At the r²SCAN+rVV10 level, Ba5OS4 in #79 shows a formation enthalpy of -2.46 eV/atom. According to PBEsol, Li2ZnSnSTe3 in #8 has a formation enthalpy of -0.59 eV/atom. According to HSE06, CsKTl2Se4 in #79 has a formation enthalpy of -0.74 eV/atom. According to r2SCAN, InMnGaCl6 in P312 (spins ferromagnetic) (remark: doubtful: it includes the strain energy of another functional's geometry) has a formation enthalpy of -1.31 eV/atom. According to r2SCAN, TaCo3 in #166 has a formation enthalpy of -0.08 eV/atom. At the r2SCAN level, YPt2In in P63/mmc shows a formation enthalpy of -1.09 eV/atom. At the LDA level, AuRhGeS4 in Imma (remark: doubtful: it includes the strain energy of another functional's geometry) shows a formation enthalpy of -0.57 eV/atom. According to PBEsol, Lu2NiGa in #123 has a formation enthalpy of -0.53 eV/atom.